Simulation summary

[PBE] tetragonal NiRuHfSi2 (I-4m2): volume of the conventional unit cell = 145.2 Å³, number of formula units Z = 2
[r2SCAN+D3] beta-CrK2O4: cell volume = 451.6 Å³, number of formula units Z = 4
[PBEsol] hexagonal AlTi (P-6m2): unit-cell volume (2 atoms) = 32.46 Å³, volume per atom = 16.23 Å³
[r2SCAN] orthorhombic ZnSeO4 (Pnma): unit cell volume (Z = 4) = 299.0 Å³, volume per atom = 12.46 Å³
[optB88-vdW] cubic InNiPtMg (F-43m): volume of the conventional unit cell = 260.3 Å³, number of formula units Z = 4, volume per atom = 16.27 Å³
[r2SCAN+rVV10] monoclinic MnNi2Te3 (P2_1/m): unit-cell volume = 264.0 Å³, number of formula units Z = 2
[r2SCAN] monoclinic Be2Cu2GeO5 (Cc): unit cell volume = 1629 Å³, number of formula units Z = 16
[PBEsol] tetragonal Ti2PbBaO6 (P4/mmm): unit cell volume = 122.8 Å³, number of formula units Z = 1
[PBEsol] hexagonal BP (P-6m2): unit cell volume = 20.38 Å³, number of atoms in the cell = 2
[PET-OMat-S (machine-learned potential)] tetragonal IrLaP (I4_1md): volume of the conventional unit cell (12 atoms) = 251.0 Å³
[r2SCAN] monoclinic Ag3GeP7 (P2_1/m): volume of the unit cell = 422.4 Å³, number of atoms in the cell = 22
[r2SCAN] Cd2Hg3Se5 (R3m): cell volume V (hexagonal axes) = 881.3 Å³, number of atoms in the cell = 30
[r2SCAN] cubic CoFeHf2 (Fm-3m): conventional cell volume (16 atoms) = 250.9 Å³
[r2SCAN] monoclinic Bi2Mg2S4BrCl (Cm): cell volume = 471.4 Å³, number of formula units Z = 2
[BLYP] trigonal AuSbSe2 (P3m1): cell volume V (4 atoms) = 133.3 Å³, volume per atom = 33.32 Å³
[r2SCAN] tetragonal AgAu2 (I4/mmm): cell volume (6 atoms) = 105.6 Å³